Calculations on Al6BAs7 (R3m, No. 160) with N12 yield a unit cell volume (hexagonal axes) of 884.5 Å³ and a number of atoms in the cell of 42.
With r2SCAN meta-GGA, we obtain for Heusler TiRu2Si a cell volume of 211.7 Å³ and a number of formula units Z of 4.